Simulation summary

Calculations on Cu2GeS3 in Imm2, #44 (under uniaxial strain of -2.25% in the [010] direction) with HSEsol yield a softest optical mode frequency at q = 0 (negative if unstable) of 70.13 cm^-1.
With MACE-MPA-0 (machine-learned potential), we obtain for orthorhombic WP2 (-2% (100) biaxial strain) a softest optical mode frequency at q = 0 (negative if unstable) of 110.3 cm^-1.
Calculations on HfZrRu2P2 in P-4m2 with PET-OMAD-S (machine-learned potential) yield a softest optical mode frequency at q = 0 (negative if unstable) of 28.90 cm^-1.
In experiments on unstrained CuAlS2 (chalcopyrite, I-42d), the refractive index is 2.4. Calculations on CuAlS2 in P63/mmc, #194 (under uniaxial strain of +2.4% in the [11-20] direction) with DFT (LDA) yield a softest optical mode frequency at q = 0 (negative if unstable) of 23.03 cm^-1, a one-third of the trace of the high-frequency dielectric tensor of 7.118 and a long-wavelength refractive index n∞ averaged over polarisation directions of 2.668.
Calculations on SrNi2Si2 in I4/mmm, #139 with MACE-MPA-0 (machine-learned potential) yield a softest optical mode frequency at q = 0 (negative if unstable) of 96.56 cm^-1.
With r²SCAN+D3(BJ), we obtain for Zr2TiSSe5 in Cm a softest optical mode frequency at q = 0 (negative if unstable) of 49.09 cm^-1.
With PET-OMat-S (machine-learned potential), we obtain for SiWCN in P3m1, #156 a softest optical mode frequency at q = 0 (negative if unstable) of 148.5 cm^-1.
With DFT-PBEsol, we obtain for Pt3C in P6322, #182 a softest optical mode frequency at q = 0 (negative if unstable) of 63.26 cm^-1, a R(589 nm) of 49.44 % and a k at 193 nm of 2.003.
Calculations on Cs2SrHgCl6 in Fm-3m, #225 with PET-MAD-S 1.6+D3(BJ) (machine-learned potential) yield a softest optical mode frequency at q = 0 (negative if unstable) of -60.47 cm^-1.
Calculations on rock-salt ScS in Fm-3m (-2.25% uniaxial strain along [001], other dimensions held) with DFT-r2SCAN yield a softest optical mode frequency at q = 0 (negative if unstable) of 313.1 cm^-1.
Calculations on YCuSn in P63mc, #186 (lattice fixed to that of ZrCuSn) with DFT-r2SCAN yield a softest optical mode frequency at q = 0 (negative if unstable) of 123.4 cm^-1.
With DFT-HSE06, we obtain for linzhiite (FeSi2) (-0.8% (001) biaxial strain) a softest optical mode frequency at q = 0 (negative if unstable) of 235.8 cm^-1.
Calculations on Pb2ZnSeS2 in C2/c with DFT-r2SCAN yield a softest optical mode frequency at q = 0 (negative if unstable) of -122.1 cm^-1.
Calculations on Cd3HgSeTe3 in R3m, #160 with DFT-PBEsol yield a softest optical mode frequency at q = 0 (negative if unstable) of 19.91 cm^-1.
With DFT-PBEsol, we obtain for InGa3P3Sb in R3m, #160 (lattice fixed to that of InAl3P3Sb) a softest optical mode frequency at q = 0 (negative if unstable) of 42.41 cm^-1.
With DFT-r2SCAN, we obtain for Be2Mg2Se3Te in R3m, #160 (under uniaxial strain of +1% in the [1-100] direction) a softest optical mode frequency at q = 0 (negative if unstable) of 29.20 cm^-1, a one-third of the trace of the high-frequency dielectric tensor of 5.229 and a long-wavelength refractive index n∞ averaged over polarisation directions of 2.287.
Calculations on AlZn3 in R-3m, #166 (+1.5% (0001) biaxial strain) with PET-OMat-S (machine-learned potential) yield a softest optical mode frequency at q = 0 (negative if unstable) of 91.66 cm^-1.
Calculations on CoPt3 in R-3m with DFT-PBEsol yield a softest optical mode frequency at q = 0 (negative if unstable) of 55.68 cm^-1.
With DFT-PBEsol, we obtain for B2Al2P3As in P3m1, #156 a softest optical mode frequency at q = 0 (negative if unstable) of 78.39 cm^-1.
Calculations on Ir3Zn in P-6m2, #187 (lattice fixed to that of Co3Zn) with DFT-PBEsol yield a softest optical mode frequency at q = 0 (negative if unstable) of 106.6 cm^-1.
With PET-OMat-S (machine-learned potential), we obtain for Mn2C in I4/mcm, #140 a softest optical mode frequency at q = 0 (negative if unstable) of 42.77 cm^-1.
With DFT-HSE06, we obtain for ZrVNiSi3 in Amm2, #38 a softest optical mode frequency at q = 0 (negative if unstable) of 116.4 cm^-1.
Calculations on MgHg2Zn3Te6 in P3m1, #156 (under uniaxial strain of -3.6% in the [0001] direction) with DFT-PBEsol yield a softest optical mode frequency at q = 0 (negative if unstable) of 14.88 cm^-1.
Calculations on TiNbAl6 in P4/mmm, #123 with SevenNet-0 (machine-learned potential) yield a softest optical mode frequency at q = 0 (negative if unstable) of 88.93 cm^-1.